First-principles data

With r2SCAN+SOC, we obtain for holes in MgNb2O4 in Pbcm a 900 K Seebeck coefficient when doped to 1e+18 carriers per cubic centimeter of 603 μV/K, a 900 K Seebeck coefficient when doped to 1e+19 carriers per cubic centimeter of 406 μV/K, a 900 K Seebeck coefficient when doped to 1e+20 carriers per cubic centimeter of 217 μV/K and a 900 K Seebeck coefficient when doped to 1e+21 carriers per cubic centimeter of 84 μV/K.

Calculations on electrons in rhombohedral potassium metaniobate with r2SCAN+SOC yield a 900 K Seebeck coefficient when doped to 1e+18 carriers per cubic centimeter of -773 μV/K, a 900 K Seebeck coefficient when doped to 1e+19 carriers per cubic centimeter of -575 μV/K, a 900 K Seebeck coefficient when doped to 1e+20 carriers per cubic centimeter of -378 μV/K and a 900 K Seebeck coefficient when doped to 1e+21 carriers per cubic centimeter of -193 μV/K.

Calculations on electrons in Al6Ge5 in R-3c with HSE06+SOC yield a 900 K Seebeck coefficient when doped to 1e+18 carriers per cubic centimeter of -342 μV/K, a 900 K Seebeck coefficient when doped to 1e+19 carriers per cubic centimeter of -492 μV/K, a 900 K Seebeck coefficient when doped to 1e+20 carriers per cubic centimeter of -310 μV/K and a 900 K Seebeck coefficient when doped to 1e+21 carriers per cubic centimeter of -132 μV/K.

With r2SCAN+SOC, we obtain for electrons in InSb2S4F in C2/m a 900 K Seebeck coefficient when doped to 1e+18 carriers per cubic centimeter of -586 μV/K, a 900 K Seebeck coefficient when doped to 1e+19 carriers per cubic centimeter of -389 μV/K, a 900 K Seebeck coefficient when doped to 1e+20 carriers per cubic centimeter of -203 μV/K and a 900 K Seebeck coefficient when doped to 1e+21 carriers per cubic centimeter of -74 μV/K.

Calculations on holes in CsAg3S2 in C2/m with HSE06+SOC yield a 900 K Seebeck coefficient when doped to 1e+18 carriers per cubic centimeter of 706 μV/K, a 900 K Seebeck coefficient when doped to 1e+19 carriers per cubic centimeter of 511 μV/K, a 900 K Seebeck coefficient when doped to 1e+20 carriers per cubic centimeter of 314 μV/K and a 900 K Seebeck coefficient when doped to 1e+21 carriers per cubic centimeter of 131 μV/K.

Calculations on holes in beryllium phosphinate in P4_12_12 with HSE06+SOC yield a 900 K Seebeck coefficient when doped to 1e+18 carriers per cubic centimeter of 784 μV/K, a 900 K Seebeck coefficient when doped to 1e+19 carriers per cubic centimeter of 585 μV/K, a 900 K Seebeck coefficient when doped to 1e+20 carriers per cubic centimeter of 387 μV/K and a 900 K Seebeck coefficient when doped to 1e+21 carriers per cubic centimeter of 190 μV/K.

With r2SCAN+SOC, we obtain for electrons in dipotassium yttrium pentafluoride in Pnma a 900 K Seebeck coefficient when doped to 1e+18 carriers per cubic centimeter of -560 μV/K, a 900 K Seebeck coefficient when doped to 1e+19 carriers per cubic centimeter of -363 μV/K and a 900 K Seebeck coefficient when doped to 1e+20 carriers per cubic centimeter of -177 μV/K.

Calculations on holes in C14H8Ag2N8 in P-1 with HSE06+SOC yield a 900 K Seebeck coefficient when doped to 1e+18 carriers per cubic centimeter of 785 μV/K, a 900 K Seebeck coefficient when doped to 1e+19 carriers per cubic centimeter of 586 μV/K, a 900 K Seebeck coefficient when doped to 1e+20 carriers per cubic centimeter of 388 μV/K and a 900 K Seebeck coefficient when doped to 1e+21 carriers per cubic centimeter of 185 μV/K.

With r2SCAN+SOC, we obtain for holes in tetragonal inverse spinel magnesium orthostannate a 900 K Seebeck coefficient when doped to 1e+18 carriers per cubic centimeter of 859 μV/K, a 900 K Seebeck coefficient when doped to 1e+19 carriers per cubic centimeter of 661 μV/K, a 900 K Seebeck coefficient when doped to 1e+20 carriers per cubic centimeter of 463 μV/K and a 900 K Seebeck coefficient when doped to 1e+21 carriers per cubic centimeter of 269 μV/K.

With r2SCAN+SOC, we obtain for electrons in Bi2MgS4 in C2/m a 900 K Seebeck coefficient when doped to 1e+18 carriers per cubic centimeter of -652 μV/K, a 900 K Seebeck coefficient when doped to 1e+19 carriers per cubic centimeter of -455 μV/K, a 900 K Seebeck coefficient when doped to 1e+20 carriers per cubic centimeter of -257 μV/K and a 900 K Seebeck coefficient when doped to 1e+21 carriers per cubic centimeter of -82 μV/K.

Calculations on electrons in zeolite Li-ABW (LiAlSiO4·H2O) with HSE06+SOC yield a 900 K Seebeck coefficient when doped to 1e+18 carriers per cubic centimeter of -551 μV/K, a 900 K Seebeck coefficient when doped to 1e+19 carriers per cubic centimeter of -354 μV/K and a 900 K Seebeck coefficient when doped to 1e+20 carriers per cubic centimeter of -170 μV/K.

Calculations on electrons in KAlP4O12 in C2/m with HSE06+SOC yield a 900 K Seebeck coefficient when doped to 1e+18 carriers per cubic centimeter of -560 μV/K, a 900 K Seebeck coefficient when doped to 1e+19 carriers per cubic centimeter of -363 μV/K and a 900 K Seebeck coefficient when doped to 1e+20 carriers per cubic centimeter of -176 μV/K.

Calculations on holes in LaBS3 in Pna2_1 with r2SCAN+SOC yield a 900 K Seebeck coefficient when doped to 1e+18 carriers per cubic centimeter of 819 μV/K, a 900 K Seebeck coefficient when doped to 1e+19 carriers per cubic centimeter of 621 μV/K, a 900 K Seebeck coefficient when doped to 1e+20 carriers per cubic centimeter of 422 μV/K and a 900 K Seebeck coefficient when doped to 1e+21 carriers per cubic centimeter of 223 μV/K.

With HSE06+SOC, we obtain for holes in Y3In3TiS8 in R-3m a 900 K Seebeck coefficient when doped to 1e+18 carriers per cubic centimeter of 150 μV/K, a 900 K Seebeck coefficient when doped to 1e+19 carriers per cubic centimeter of 214 μV/K and a 900 K Seebeck coefficient when doped to 1e+20 carriers per cubic centimeter of 131 μV/K.

With r2SCAN+SOC, we obtain for holes in BaSnS3 in Pnma (remark: The undoped crystal's own electrons and holes change the coefficient by 10 μV/K or more up to 10¹⁸ per cm³ at 900 K, and the second set's often at heavier doping and lower temperature too. Those values hang on the gap, and on giving electrons and holes the same relaxation time. r2SCAN usually makes a gap too narrow) a 900 K Seebeck coefficient when doped to 1e+18 carriers per cubic centimeter of 624 μV/K, a 900 K Seebeck coefficient when doped to 1e+19 carriers per cubic centimeter of 535 μV/K, a 900 K Seebeck coefficient when doped to 1e+20 carriers per cubic centimeter of 338 μV/K and a 900 K Seebeck coefficient when doped to 1e+21 carriers per cubic centimeter of 148 μV/K.

Calculations on electrons in potassium metathioborate in R-3c with r2SCAN+SOC yield a 900 K Seebeck coefficient when doped to 1e+18 carriers per cubic centimeter of -778 μV/K, a 900 K Seebeck coefficient when doped to 1e+19 carriers per cubic centimeter of -579 μV/K, a 900 K Seebeck coefficient when doped to 1e+20 carriers per cubic centimeter of -380 μV/K and a 900 K Seebeck coefficient when doped to 1e+21 carriers per cubic centimeter of -178 μV/K.